crystal; space group; method; result
LaTeI; Pmmn; r2SCAN+rVV10; "energy above hull 76 meV/atom; cohesive energy 4.49 eV/atom; density 5.06 g/cm³; formation energy with spin-orbit coupling -1.749 eV/atom"
TlVO(SO₄)₂; P2₁2₁2₁, no. 19; r²SCAN; "energy above hull 0.0 meV/atom; cohesive energy 4.61 eV/atom; density 4.15 g/cm³; formation energy with spin-orbit coupling -1.658 eV/atom"
RbLiO; Pnma, no. 62; r²SCAN; "energy above hull 0.0 meV/atom; cohesive energy 3.24 eV/atom; density 3.56 g/cm³"
C₁₆H₁₆N₂O₂S₂; C2/c, no. 15; r2SCAN+rVV10; "energy above hull 189 meV/atom; cohesive energy 4.92 eV/atom; density 1.45 g/cm³"
Tl₂CdCoF₆; R-3m, no. 166; r2SCAN+U; "energy above hull 0.0 meV/atom; density 7.42 g/cm³; formation energy with spin-orbit coupling -2.205 eV/atom"
Mn₆O₁₁F; Cm, no. 8; r2SCAN+U; "energy above hull 30 meV/atom; density 5.08 g/cm³"
C16H18FN; C2; r2SCAN+rVV10; "energy above hull 211 meV/atom; cohesive energy 4.83 eV/atom; density 1.29 g/cm³"
HgGa₂Se₂; R-3m, no. 166; r2SCAN+rVV10; "energy above hull 49 meV/atom; cohesive energy 2.93 eV/atom; density 6.28 g/cm³; formation energy with spin-orbit coupling -0.475 eV/atom"
CsNa₂CrS₄; I-42m, no. 121; r2SCAN+rVV10; "energy above hull 146 meV/atom; cohesive energy 3.44 eV/atom; density 2.75 g/cm³"
K₂LiMn(CO₃)(PO₄); P2₁/m, no. 11; r2SCAN+U; "energy above hull 72 meV/atom; density 2.70 g/cm³"
Sr₃Ga₃SbSi₂O₁₄; P321, no. 150; r²SCAN; "energy above hull 0.0 meV/atom; cohesive energy 5.56 eV/atom; density 4.79 g/cm³; formation energy with spin-orbit coupling -2.706 eV/atom"
Sr3Rh2O6; R-3c; r²SCAN; "energy above hull 16 meV/atom; cohesive energy 5.13 eV/atom; density 6.34 g/cm³"